DFT results

## Pd4YGe2 in P42/mnm
DFT (r2SCAN) results
G: 40.0 GPa
Young's modulus E: 110 GPa
Poisson's ratio: 0.37
density: 9.19 g/cm^3
bulk modulus (K): 144 GPa
universal anisotropy index (5G_V/GR + KV/KR − 6): 1.0

## NpYLiS4 in Imma
r2SCAN+rVV10 results
energy separation to the next valence band of the same spin: 0.02 eV

## K2Cu2Te5 in Cmcm
r2SCAN+rVV10 results
lightness (L*): 67
colour parameter a*: -6
b*: 8
CIELAB chroma C*: 10

## Zr6C2ON3 in C2/m
DFT (r2SCAN) results
bulk modulus K: 235 GPa

## Cu2AgRbCl4 in I222
r2SCAN+rVV10 results
energy above hull (E_hull): 43 meV atom⁻¹
cohesive energy: 3.22 eV atom⁻¹
density: 3.85 g/cm^3

## Ti2Se3Te in P-6m2, -1.2% uniaxial strain along [0001]
r2SCAN+D3(BJ) results
volume: 23.1 Å3/atom

## Ga3PtSc4 in Amm2
DFT (r2SCAN) results
bulk modulus K: 90 GPa

## HfS2 in R-3m, scandium on the hafnium site (ScHf), growth conditions most conducive to defect formation
r2SCAN+rVV10 with HSE06 band edges results
defect formation energy at the valence band maximum (q = +1): 1.74 eV
defect formation energy at the valence band maximum (q = 0): 1.32 eV
defect formation energy at the valence band maximum (q = -1): 1.35 eV

## ordered Na1.5Li0.5ThSe3 in C2/m
r2SCAN+rVV10 results
effective mass of electrons: 0.85 m_e

## GaNaBr3 in P21/m
r2SCAN + SOC results
spin-splitting energy ΔE (VB): 0.00 meV
valence-band spin-splitting constant: 0.00 eV Å
spin-splitting energy ΔE (CB): 0.00 meV
conduction band spin splitting parameter αc: 0.00 eV Å

## MgO, boron–nitrogen defect pair (BMg–NO)
hybrid DFT (HSE06) results
association energy (> 0 is attractive) for B_Mg (q = +1) + N_O (q = -1) -> (B_Mg-N_O) (q = 0): 2.10 eV
association energy (> 0 is attractive) for B_Mg (q = -1) + N_O (q = -1) -> (B_Mg-N_O) (q = -2): 1.55 eV

## InSnSb in P3m1, interstitial N
r2SCAN+rVV10 results
single-atom nitrogen binding energy in the host: -0.82 eV
ΔV on adding one N atom: 9.9 Å3
change in total magnetic moment of the cell on adding one N atom: 0.00 μB